Computed values

Calculations on tetragonal HgOTe2Ti2 (P4/mmm) with r2SCAN yield a formation energy of -1.37 eV/atom.
With r2SCAN, we obtain for alumotantite (aluminum orthotantalate) an electronic permittivity of 4.50, a lowest optical vibration at Γ of 90 cm⁻¹ and a highest vibration at Γ, with the longitudinal shift of 870 cm⁻¹.